[DFT-PBEsol] intermetallic LaPt4 in I4/mmm: volume of the unit cell (10 atoms) = 186.0 Å³, volume per atom = 18.60 Å³
[DFT (r2SCAN)] TaAu3 in P4/mmm: unit-cell volume = 69.80 Å³, number of formula units Z = 1
[r2SCAN+D3(BJ)] hafnium titanium sulfide Hf2TiS6 in P-3m1: volume of the unit cell = 191.7 Å³, number of atoms in the cell = 9, volume per atom = 21.30 Å³
[DFT-PBE] intermetallic Ni3CuBi2 in P-6m2: cell volume V = 98.98 Å³, number of atoms in the cell = 6
[DFT-PBEsol] rubidium potassium sodium hydride RbKNa4H6 in C2/m: volume of the conventional unit cell (24 atoms) = 420.3 Å³, volume per atom = 17.51 Å³
[PET-OMAD-S (machine-learned potential)] zinc zirconium germanide Zn2ZrGe2 in Cmcm: unit-cell volume (Z = 4) = 322.7 Å³
[EAM (force field)] intermetallic TiCu2Al in P4/mmm: conventional cell volume = 58.30 Å³, number of atoms in the cell = 4
[DFT (r2SCAN)] LiB2PO6 in C2/c: unit cell volume = 351.2 Å³, number of atoms in the cell = 40, volume per atom = 8.780 Å³
[DFT-PBEsol] Ga5N3S3 in Pmm2: unit cell volume (Z = 1) = 163.1 Å³
[PBE+U] mercury oxide Hg2O in Pn-3m: unit-cell volume = 146.3 Å³, number of formula units Z = 2, volume per atom = 24.38 Å³
[hybrid DFT (HSE06)] Al10Ge2O19 in Cmc21: unit cell volume (Z = 4) = 1386 Å³
[SevenNet-0 (machine-learned potential)] Sn3Ge in C2/m (remark: doubtful: it relaxed to a cell whose proportions differ from the given one's by over 8%): unit cell volume = 426.1 Å³, number of formula units Z = 4
[DFT (r2SCAN)] cadmium zinc selenide CdZnSe2 in P3m1: cell volume = 412.7 Å³, number of formula units Z = 4
[PET-OMat-S (machine-learned potential)] tantalum zirconium carbide TaZr2C2 in P63/mmc: unit cell volume (Z = 2) = 149.4 Å³
[r2SCANh] LiCoPO4 in Pnma: volume of the unit cell = 280.3 Å³, number of formula units Z = 4
[DFT-PBEsol] vanadium boride VB in I41/amd: cell volume = 141.5 Å³, number of atoms in the cell = 16
[r2SCAN+rVV10] tin titanium selenide SnTi2Se6 in C2/m: unit cell volume (18 atoms) = 435.7 Å³
[WC] MgS in F-43m: volume of the unit cell (8 atoms) = 183.9 Å³
[PBE+D3(BJ)] PbSn2O3 in P21/m: cell volume (12 atoms) = 221.2 Å³
[hybrid DFT (HSE06)] KNaCu2Te2 in C2/m: volume of the unit cell = 320.0 Å³, number of formula units Z = 2, volume per atom = 26.67 Å³
[rev-vdW-DF2] SnTe2 in R-3m (remark: doubtful: it relaxed to a cell whose proportions differ from the given one's by over 8%): cell volume V (hexagonal axes, 27 atoms) = 848.4 Å³
[r2SCAN+rVV10] CuInO(AsO4) in P21/c: unit cell volume = 770.6 Å³, number of atoms in the cell = 64
[r2SCAN+rVV10] magnesium zinc selenide MgZnSe2 in P-4m2: volume of the conventional unit cell = 96.76 Å³, number of formula units Z = 1
[HSE06+D3] RbAuCO3 in Fmmm: conventional cell volume (Z = 8) = 781.4 Å³
[DFT (r2SCAN)] lanthanum scandium gallium nitride LaSc6GaN8 in C2/m: conventional cell volume (32 atoms) = 391.9 Å³
[r2SCAN+rVV10] lead titanium oxide Pb15TiO17 in Pmm2: volume of the conventional unit cell = 615.4 Å³, number of formula units Z = 1
[DFT (r2SCAN)] LaPdBN in P4/nmm: volume of the unit cell = 115.9 Å³, number of atoms in the cell = 8
[DFT-PBEsol] BaSr3 in Pm-3m: unit-cell volume = 216.6 Å³, number of atoms in the cell = 4
[DFT-PBE] CaFe2As2 in Fmmm (remark: doubtful): unit cell volume = 332.8 Å³, number of formula units Z = 4
[OFR2] Ru2CuAl in Fm-3m: volume of the unit cell = 206.1 Å³, number of atoms in the cell = 16
[DFT (r2SCAN)] Sc2IrCu in Fm-3m: conventional cell volume (16 atoms) = 267.5 Å³, volume per atom = 16.72 Å³
[r2SCAN+rVV10] BiScO2Br2 in Pmma: volume of the conventional unit cell = 236.8 Å³, number of atoms in the cell = 12